Crystal	Space group	System	Functional	Result
orthorhombic LaPd(0 1 0) surface	Cmcm, #63	top layer La, then Pd	r2SCAN	outer atoms move out from slab middle (La) -0.03 Å
LaYPd2As2	P-3m1	(0001) surface, ending in half a plane of La over As	r2SCAN	outer atoms move out from slab middle (La) -0.37 Å
rhombohedral Sc4NiPt2Zn(10-11) surface	R-3m, #166	top layer half a plane of Zn, then Sc	r2SCAN	outer atoms move out from slab middle (Zn) -0.11 Å
monoclinic Ca4Ni3(CN)2C(1 0 0) surface	C2/m, #12	top layer Ca, then N	r2SCAN	outer atoms move out from slab middle (Ca) -0.43 Å
orthorhombic CaNiGa4(0 1 0) surface	Cmcm, #63	top layer half a plane of Ga, then Ga	r2SCAN	outer atoms move out from slab middle (Ga) -0.32 Å
Ba4Ir3TaO12	R-3m	(01-12) surface, ending in Ba over O	r2SCAN	outer atoms move out from slab middle (Ba) -0.27 Å
tetragonal CuAuSn(0 0 1) surface	I4/mmm, #139	top layer Sn, then Au	r2SCAN	outer atoms move out from slab middle (Sn) 0.03 Å
trigonal Ti6O2N(0001) surface	P-31m, #162	top layer half a plane of O, then 3 Ti	r2SCAN	outer atoms move out from slab middle (O) -0.25 Å
monoclinic MgAu4Al(1 1 -2) surface	C2/m, #12	top layer MgAu4Al, then MgAu4Al	r2SCAN	outer atoms move out from slab middle (Al) -0.06 Å; outer atoms move out from slab middle (Mg) 0.07 Å
orthorhombic Ho(TeO3)Cl(0 1 0) surface	Pnma, #62	top layer O, then HoTeOCl	r2SCAN	outer atoms move out from slab middle (O) 0.05 Å
monoclinic LiDyP4O12(0 0 1) surface	C2/c, #15	top layer O, then 2 O	r2SCAN	outer atoms move out from slab middle (O) -0.06 Å
tetragonal Mn3Co4Al(1 0 1) surface	I4/mmm, #139	top layer half a plane of Al, then Co	r2SCAN	outer atoms move out from slab middle (Al) -0.09 Å